Calculated properties

| Formula | Space group | Theory | Result |
|---|---|---|---|
| Y$_{6}$Au$_{5}$Zn | Cmmm | DFT (r2SCAN) | states at the Fermi level per eV per atom of its element (Y 4d) 0.65; states at the Fermi level per eV per atom of its element (Au 5d) 0.069; states at the Fermi level per eV per atom of its element (Zn 3d) 0.010 |
| CaYRh$_{6}$B$_{4}$ | Pmmm | DFT (r2SCAN) | states at the Fermi level per eV per atom of its element (Ca 3d) 0.25; states at the Fermi level per eV per atom of its element (Y 4d) 0.84; states at the Fermi level per eV per atom of its element (Rh 4d) 0.34; states at the Fermi level per eV per atom of its element (B 2p) 0.19 |
| Fe$_{14}$ZnAl | P4/mmm | DFT (r2SCAN) | states at the Fermi level per eV per atom of its element (Fe 3d) 0.56; states at the Fermi level per eV per atom of its element (Zn 3d) 0.019; states at the Fermi level per eV per atom of its element (Al 3p) 0.23 |
| NdNiSi$_{2}$ | Cmcm | DFT (r2SCAN) | states at the Fermi level per eV per atom of its element (Nd 5d) 0.55; states at the Fermi level per eV per atom of its element (Ni 3d) 0.41; states at the Fermi level per eV per atom of its element (Si 3p) 0.22 |
| YAgIn | P$\bar{6}$m2 | DFT (r2SCAN) | states at the Fermi level per eV per atom of its element (Y 4d) 1.24; states at the Fermi level per eV per atom of its element (Ag 4d) 0.069; states at the Fermi level per eV per atom of its element (In 5s) 0.025; states at the Fermi level per eV per atom of its element (In 5p) 0.35 |
| Cr$_{16}$SiC$_{4}$ | C2/m | DFT (r2SCAN) | states at the Fermi level per eV per atom of its element (Cr 3d) 0.70; states at the Fermi level per eV per atom of its element (Si 3p) 0.13; states at the Fermi level per eV per atom of its element (C 2p) 0.087 |
| CaMg3Au4 | P4/mmm | DFT (r2SCAN) | states at the Fermi level per eV per atom of its element (Ca 3d) 0.38; states at the Fermi level per eV per atom of its element (Au 5d) 0.046 |
| Ca$_{2}$Sn$_{2}$Bi$_{3}$ | C2/m | r2SCAN+rVV10 | states at the Fermi level per eV per atom of its element (Ca 3d) 0.11; states at the Fermi level per eV per atom of its element (Sn 5s) 0.029; states at the Fermi level per eV per atom of its element (Sn 5p) 0.25; states at the Fermi level per eV per atom of its element (Bi 6s) 0.019; states at the Fermi level per eV per atom of its element (Bi 6p) 0.26 |
| Ni$_{6}$ZnP$_{3}$ | Cmc2$_{1}$ | DFT (r2SCAN) | states at the Fermi level per eV per atom of its element (Ni 3d) 0.38; states at the Fermi level per eV per atom of its element (Zn 3d) 0.006; states at the Fermi level per eV per atom of its element (P 3p) 0.27 |
| Sc$_{5}$Rh$_{4}$Pd | P4/mmm | DFT (r2SCAN) | states at the Fermi level per eV per atom of its element (Sc 3d) 0.33; states at the Fermi level per eV per atom of its element (Rh 4d) 0.32; states at the Fermi level per eV per atom of its element (Pd 4d) 0.27 |
| Sc$_{4}$MoRu$_{5}$ | P4/mmm | DFT (r2SCAN) | states at the Fermi level per eV per atom of its element (Sc 3d) 0.29; states at the Fermi level per eV per atom of its element (Mo 4d) 0.90; states at the Fermi level per eV per atom of its element (Ru 4d) 0.46 |
| Mg$_{6}$Ni$_{5}$Rh | Cmmm | DFT (r2SCAN) | states at the Fermi level per eV per atom of its element (Ni 3d) 0.35; states at the Fermi level per eV per atom of its element (Rh 4d) 0.21 |
| Mg$_{8}$RhBi$_{2}$ | C2/m | DFT (r2SCAN) | states at the Fermi level per eV per atom of its element (Rh 4d) 0.39; states at the Fermi level per eV per atom of its element (Bi 6s) 0.019; states at the Fermi level per eV per atom of its element (Bi 6p) 0.12 |
| CaLa2In2 | P4/mbm | DFT (r2SCAN) | states at the Fermi level per eV per atom of its element (Ca 3d) 0.36; states at the Fermi level per eV per atom of its element (La 5d) 0.88; states at the Fermi level per eV per atom of its element (La 4f) 0.082; states at the Fermi level per eV per atom of its element (In 5s) 0.006; states at the Fermi level per eV per atom of its element (In 5p) 0.63 |
| Y$_{2}$NbRh$_{5}$Zn$_{2}$ | P4/mbm | DFT (r2SCAN) | states at the Fermi level per eV per atom of its element (Y 4d) 0.31; states at the Fermi level per eV per atom of its element (Nb 4d) 0.43; states at the Fermi level per eV per atom of its element (Rh 4d) 0.31; states at the Fermi level per eV per atom of its element (Zn 3d) 0.010 |
| SrCu$_{2}$Sb$_{2}$ | C2/m | DFT (r2SCAN) | states at the Fermi level per eV per atom of its element (Sr 4d) 0.098; states at the Fermi level per eV per atom of its element (Cu 3d) 0.050; states at the Fermi level per eV per atom of its element (Sb 5s) 0.033; states at the Fermi level per eV per atom of its element (Sb 5p) 0.21 |